Q: What does Boltzmann equation in r²SCAN+U+rVV10 give for tetragonal VWO$_5$ (P4/n)?
A: The share of the lattice thermal conductivity that is tunnelling between modes in r2SCAN+U with dispersion forces at 300 K is 5.93 % and the mean phonon linewidth normalized by frequency (Γ/ω) at room temperature in r2SCAN+U with dispersion corrections is 1.9 %.